DFT results

ReSTe [Cm, No. 8] by DFT-HSE06 → theoretical E$_{g}$ 0.00 eV
CsKCa2Sb2 [P4mm] by r2SCAN+rVV10 shifted to the HSE06 gap → theoretical absorption onset relative to the band gap 0.30 eV, energy at which direct absorption first reaches 10 per micrometre 2.66 eV, direct optical absorption coefficient α at λ = 589 nm 0.00 per μm, ideal solar cell efficiency η (thickness L = 0.5 μm, direct absorption) 12.4 %
BaRh$_{2}$(P$_{2}$O$_{7}$)$_{2}$ [P-1, No. 2], (01-1) surface, top layer O (out of RhO), then Rh (out of RhO) and O, from the bulk band edges by DFT-r2SCAN → VBM depth below vacuum 6.41 eV
AgPd$_{2}$(PO$_{4}$)$_{2}$ [Fddd, No. 70] by DFT-r2SCAN → root mean square displacement (RMSD) of P along the crystallographic a axis at 298 K 0.072 angstrom, u$_{rms}$(P) along b at 298 K 0.073 angstrom, rms vibrational amplitude of phosphorus in the c direction at 298 K 0.063 angstrom, root mean square displacement (RMSD) of O along the crystallographic a axis at 298 K 0.100 angstrom, u$_{rms}$(O) along b at 298 K 0.091 angstrom, rms vibrational amplitude of oxygen in the c direction at 298 K 0.092 angstrom
MoGe2 [Pnma] by r2SCAN+DMFT at 600 K with a fixed double counting → magnetic-ion PDOS normalized to the total DOS at the poorer DMFT gap edge (0 when the gap is absent or determined by a wide band) 0.00 %
Ni$_{3}$Sb$_{2}$Te$_{2}$ [C2/m, No. 12] by DFT-r2SCAN → ρ × λ (worst axis) 25.6 ×10⁻¹⁶ Ω m²
CuAl2-type Ta$_{2}$Ni, (100) surface, nonmagnetic calculation by DFT-r2SCAN → γ$_{surf}$ 3.03 J/m2
Mg$_{2}$Pt$_{3}$O$_{8}$ [C2/m, No. 12], holes by r2SCAN with spin–orbit coupling → 300 K Seebeck coefficient when doped to 1e+18 carriers per cubic centimeter 650 uV/K, 300 K Seebeck coefficient when doped to 1e+19 carriers per cubic centimeter 453 uV/K, 300 K Seebeck coefficient when doped to 1e+20 carriers per cubic centimeter 262 uV/K, 300 K Seebeck coefficient when doped to 1e+21 carriers per cubic centimeter 94 uV/K
Rb$_{2}$Te$_{2}$O$_{7}$ [Pbam, No. 55] by DFT-r2SCAN → E(VB) − E(VB−1) 0.00 eV
La$_{4}$Y$_{2}$O$_{9}$ [P3m1, No. 156] by PET-OMAD-S (machine-learned potential) → lowest zone-center optical phonon frequency (negative if imaginary) -33.64 1/cm
In5GaAs2Sb4 [Cm], Sn substituting for In (site 2 of 5), 1 in 15 by SG4 (remark: doubtful) → substitution energy E$_{sub}$ 0.49 eV
CuSbS$_{4}$ [C2/c, No. 15] by rVV10 → directionally averaged hole effective mass (harmonic mean) 1.143 mₑ, Voigt–Reuss–Hill shear modulus 7.55 GPa, aggregate Young's modulus Y (VRH) 20.22 GPa, frequency of the highest optical mode at Γ in the computed cell 382.0 1/cm, Poisson's ratio (Voigt–Reuss–Hill average) 0.339
calcite-type GaBO$_{3}$ [R-3c, No. 167], structure relaxed at the r²SCAN level by G0W0 from HSE06 → theoretical E$_{g}$^dir 7.76 eV
lanthanum copper tin selenide (La3CuSnSe7) [No. 173], -2.4% biaxial strain in the (0001) plane by DFT-PBEsol (remark: doubtful) → mean high-frequency relative permittivity 9.840, orientationally averaged refractive index in the long-wavelength limit 3.137
Ni$_{3}$PoO$_{6}$ [R3, No. 146] by r2SCAN+U → average volume of nickel atoms by Bader partitioning 8.9 Å^3, average volume of polonium atoms by Bader partitioning 12.3 Å^3, average volume of oxygen atoms by Bader partitioning 11.7 Å^3
PdPtNi2 [P4/mmm] by DFT-PBEsol → lowest zone-center optical phonon frequency (negative if imaginary) 131.1 1/cm